DFT results

Compound, Symmetry, Functional, Result
V8AlGe2, C2/m, CHGNet 0.3.0 (machine-learned potential), unit cell volume 303.1 Å³; number of atoms in the cell 22
thallium(I) chloride, Fm3̄m, DFT-PBEsol, cell volume V 252.6 Å³; number of formula units Z 4
ScZr2Ir2AgSnSb2, Imm2, HSEsol, unit-cell volume (Z = 2) 376.4 Å³
lead metastannate, I4/mcm, GAM, cell volume V 285.5 Å³; number of atoms in the cell 20
MgPd2Ag, F-43m, optB88-vdW, conventional cell volume 262.7 Å³; number of formula units Z 4
Sr₇W₄O₁₉, C2/c, DFT-r2SCAN, unit cell volume (Z = 4) 1596 Å³; volume per atom 13.30 Å³
LiInPb2, P4/mmm, DFT-r2SCAN, unit-cell volume 105.0 Å³; number of atoms in the cell 4
D022 VPt₃, I4/mmm, AM05, conventional cell volume 114.4 Å³; number of atoms in the cell 8; volume per atom 14.30 Å³
Ba₃RuO₇, P4/mbm, DFT-r2SCAN, unit-cell volume 343.6 Å³; number of atoms in the cell 22
zinc indium selenide, I4̄, r2SCAN+rVV10, cell volume V 375.1 Å³; number of atoms in the cell 14; volume per atom 26.79 Å³
PtCoGeSi, Pm, DFT-r2SCAN, unit-cell volume 110.9 Å³; number of atoms in the cell 8
sodium hydride, Fm3̄m, CHGNet 0.3.0 (machine-learned potential), cell volume V (Z = 4) 112.4 Å³
InLi₃O₂, Cmme, DFT-PBEsol, cell volume 331.6 Å³; number of formula units Z 4
Pb₃(B₃O₇)(NO₃), Pnma, DFT-r2SCAN, unit cell volume 926.2 Å³; number of atoms in the cell 68
HfRhPtAu, Pmmm, DFT-PBEsol, unit cell volume 63.61 Å³; number of atoms in the cell 4
PbTiOF₄, C2, r2SCAN+rVV10, unit-cell volume 181.9 Å³; number of atoms in the cell 14; volume per atom 12.99 Å³